monoclinic Hf3MoN6 [P21/c]; r2SCAN; unit cell volume: 422.8 Å³; number of formula units Z: 4
tetragonal Cr5Ir [P4/mmm]; SCAN+rVV10 (remark: doubtful); unit cell volume: 75.66 Å³; number of atoms in the cell: 6
hexagonal Nb4As2O [P-6m2]; WC; unit-cell volume: 116.2 Å³; number of formula units Z: 1; volume per atom: 16.61 Å³
bromargyrite (AgBr); r2SCAN; conventional cell volume (8 atoms): 193.5 Å³
α-quartz SiO2 [P3221]; SevenNet-0 (machine-learned potential); unit-cell volume: 120.3 Å³; number of formula units Z: 3; volume per atom: 13.37 Å³
CdIn2ZrS6 [I41md]; r2SCAN+rVV10; conventional cell volume (Z = 8): 1880 Å³
orthorhombic SrS3 [Aea2]; MS-B86bl; volume of the unit cell: 429.2 Å³; number of atoms in the cell: 16
trigonal ordered In0.5Ga0.5Se [P3m1]; LDA; unit-cell volume: 203.3 Å³; number of atoms in the cell: 8
monoclinic Y3GaAl3N7 [Cm]; HSE06; unit cell volume: 376.0 Å³; number of formula units Z: 2
orthorhombic Cu2CaSiTe4 [Fmm2]; PET-OMat-S (machine-learned potential); unit-cell volume (32 atoms): 962.2 Å³
tetragonal CoFeNi2 [P4mm]; MEAM (force field); unit-cell volume: 44.92 Å³; number of atoms in the cell: 4; volume per atom: 11.23 Å³
monoclinic Ni5O6 [C2/m]; r2SCANh; cell volume (Z = 2): 207.9 Å³; volume per atom: 9.450 Å³
Ca3Al2Ge2 [Immm]; r2SCAN; cell volume V: 347.3 Å³; number of formula units Z: 2
rhombohedral CsYTe3O8 [R-3]; r2SCAN0; volume of the conventional unit cell (hexagonal axes, Z = 6): 1329 Å³
monoclinic BaMgH2O2At2 [Cm]; PET-MAD-S 1.6+D3(BJ) (machine-learned potential) (remark: doubtful: it relaxed to a cell whose proportions differ from the given one's by over 8%); unit cell volume (Z = 2): 378.3 Å³
CaPt2Al2 [I4/mmm]; PBEsol; cell volume V (Z = 2): 184.9 Å³; volume per atom: 18.49 Å³